With PBEsol, we obtain for tetragonal Ca2MgNi3N3 (P42/mmc) an average linear CTE at 300 K from full quasi-harmonic PBEsol calculations of 9.1 10⁻⁶/K and a degree of cancellation of the positive part of the thermal expansion by negative-γ phonon modes at 300 K with the PBEsol functional of 0.0 %.
Calculations on orthorhombic BaHfF6 (P21212) with r2SCAN+rVV10 yield a formation energy of -4.06 eV atom⁻¹.
With PBEsol, we obtain for orthorhombic W2IrPt (Pmm2) (remark: without LO-TO splitting) a highest phonon wavenumber at q = 0 (without LO–TO splitting) of 192 cm-1.
Calculations on Cu3VTe3Se (R3m) with r2SCAN yield a formation energy of -0.37 eV atom⁻¹.
Calculations on K2NiF4-type K2CoF4 (I4/mmm) with r2SCAN yield an atomic volume of 15.3 Å³ per atom.
With r2SCAN+rVV10, we obtain for trigonal Ga3Ge3Mo2Te7 (P312) an atomic volume of 27.9 Å³ per atom.
With r2SCAN, we obtain for monoclinic NbOCl3·H2O (P21/m) a calculated density of 2.54 g/cc and a cohesion energy of 4.21 eV atom⁻¹.
Calculations on cubic Hf4C3N (Pm-3m) with r2SCAN yield an atomic volume of 12.3 Å³ per atom.